Li2MgRuH6 (P-31m, No. 162) by DFT (r2SCAN) => magnetic moment 0.00 μB per formula unit
CsMn2AsS (I4mm, No. 107) by DFT (r2SCAN) => magnetic moment 0.00 μB per formula unit
Sr2WO5 (C2/m, No. 12) by DFT (r2SCAN) => magnetic moment 0.00 μB per formula unit
zinc-blende BePo by DFT (r2SCAN) => magnetic moment 0.00 μB per formula unit
TiMnSe4 (C2/m, No. 12) by DFT (r2SCAN) => magnetic moment 3.08 μB per formula unit
La2AlWN5 (P42/mbc, No. 135) by DFT (r2SCAN) => magnetic moment 0.00 μB per formula unit
B20 OsSi by r2SCANh => magnetic moment 0.00 μB per formula unit
Hf3SnN (Cmcm) by DFT (PBEsol) => magnetic moment 0.00 μB per formula unit
Li3Y2Rh4 (P-3m1, No. 164) by DFT (r2SCAN) => magnetic moment 0.00 μB per formula unit
FeCoPdAu (Pmmm) by DFT (PBEsol) (remark: another spin order may be lower) => magnetic moment 5.11 μB per formula unit
NaV2O4 (C2/c, No. 15) by MS2 (remark: in its own antiferromagnetic order) => magnetic moment 0.00 μB per formula unit
V3B7 (P6/m, No. 175) by DFT (r2SCAN) => magnetic moment 0.00 μB per formula unit